When Ca2CuPt3Sb4 (P-4m2) is calculated with r²SCAN, the C_abs/V of a small sphere in water (400–700 nm) is 20 μm²/μm³ and the C_abs/V of a small sphere in water (700–1350 nm) is 7.7 μm²/μm³.

We ran r²SCAN on BaGa12Ge4 (Im-3) and found that its C_abs/V of a small sphere in water (400–700 nm) is 10 μm²/μm³ and its C_abs/V of a small sphere in water (700–1350 nm) is 2.8 μm²/μm³.